Simulation summary

Q: What does r²SCAN+U+rVV10 give for triclinic VO(HPO₄)·4H₂O in P-1?
A: The magnetic moment is 0.1 μB/atom.

Q: What does r2SCAN give for monoclinic F₄SnZn in C2/c?
A: The magnetic moment is 0.0 μB/atom.

Task: estimate the HSE06 result for orthorhombic Al₃V₂Zn₃ in C222.
Answer: magnetic moment 0.4 μB/atom

Task: estimate the r2SCAN result for orthorhombic GaNiSn₅Y₂ in Amm2.
Answer: magnetic moment 0.0 μB/atom

Q: What does PBEsol give for tetragonal CoFeNi₂ in I4/mmm?
A: The magnetic moment is 1.4 μB/atom.

Q: What does r2SCAN give for SrRu2Zn2B in P4/mmm?
A: The magnetic moment is 0.1 μB/atom.

Q: What does r2SCAN give for Mn3Si in I4/mmm?
A: The magnetic moment is 0.3 μB/atom.

Q: What does r²SCAN+U give for Cr(PO4)(OH) in P-1?
A: The magnetic moment is 0.2 μB/atom.